Simulation summary

Calculations on ordered BaZr0.75Ti0.25O3 (space group P4/mmm, no. 123) with G0W0 from r²SCAN, with spin-orbit coupling where it matters, at 300 K yield a conduction-band density of states mass from G₀W₀ of 1.26 m_0.